Calculated properties

When CoPt3 [Pm-3m] is calculated with HSE06+D3, the unit cell volume is 56.24 Å³ and the number of formula units Z is 1.